Computed values

Task: estimate the r2SCAN meta-GGA result for Zn4Se3S in P-43m.
Answer: specific heat c at T = 300 K 0.355 J/(g K)

Q: What does r2SCAN meta-GGA give for wurtzite gallium phosphide in P63mc?
A: The specific heat c at T = 300 K is 0.434 J/(g K).

Q: What does r2SCAN+U give for CaNi4O8 in R-3m?
A: The specific heat c at T = 300 K is 0.568 J/(g K).

Task: estimate the r2SCAN meta-GGA result for α-gallium oxide.
Answer: specific heat c at T = 300 K 0.501 J/(g K)

Task: estimate the r2SCAN+U result for Mg2Mn(PO4)2 in P21/c.
Answer: specific heat c at T = 300 K 0.735 J/(g K)

Q: What does r2SCAN meta-GGA give for monoclinic GaAlO3 in C2/m?
A: The specific heat c at T = 300 K is 0.595 J/(g K).

Q: What does r2SCAN+U give for kagome-staircase nickel orthovanadate?
A: The specific heat c at T = 300 K is 0.596 J/(g K).

Task: estimate the r2SCAN meta-GGA result for 3R-LaCuO2.
Answer: specific heat c at T = 300 K 0.360 J/(g K)

Q: What does r2SCAN meta-GGA give for magnesium indium sulfide in Fd-3m?
A: The specific heat c at T = 300 K is 0.420 J/(g K).

Task: estimate the r2SCAN+rVV10 result for Al4Sb3As in P-43m.
Answer: specific heat c at T = 300 K 0.330 J/(g K)